Crystal & Space group & Method & Result \\
\hline
BeSiP$_2$ & Pna2$_1$, orthorhombic & r2SCAN+rVV10 & cell volume V (16 atoms) 266.1 Å³; volume per atom 16.63 Å³ \\
Cu$_3$Se$_2$S & Cmcm, orthorhombic & r2SCAN & cell volume V 444.2 Å³; number of atoms in the cell 24 \\